{"formula": "NaCl-type SrSe", "case": "+1.5% strain applied along the [001] axis", "lab value": "unstrained SrSe (NaCl type, Fm-3m): band gap 3.81 eV (single crystal, 2 K, indirect, X conduction band to Γ valence band)", "xc": "GGA-PBE", "computed bandgap energy [eV]": 2.6}
{"formula": "δ-TiH2", "sg": "Fm-3m", "xc": "GGA-PBE", "density of states within about 0.4 eV of the Fermi energy [states/eV per atom]": 0.461}
{"formula": "Ti2MoRu", "sg": "P4/mmm", "xc": "PET-MAD-S 1.6 (machine-learned potential)", "C44 [GPa]": 51.50, "polycrystalline Poisson's ratio ν (Hill average)": 0.326, "polycrystalline longitudinal elastic wave velocity vl [km/s]": 5.652, "transverse elastic wave velocity in the polycrystal [km/s]": 2.875, "Debye temperature from elastic constants [K]": 387.1}
{"formula": "AlSb", "sg": "F-43m", "lab value": "shear modulus 33 GPa (polycrystal, 298 K), Young's modulus 79.4 GPa (zincblende, isotropic polycrystal average), C11 87.7 GPa (cubic), C12 43.41 GPa (single crystal, 298 K), C44 41.5 GPa (300 K)", "xc": "GGA-PBEsol", "arithmetic mean of the Voigt and Reuss shear moduli [GPa]": 29.17, "E_Hill [GPa]": 74.11, "C11 [GPa]": 80.76, "C12 [GPa]": 40.36, "C44 [GPa]": 37.31}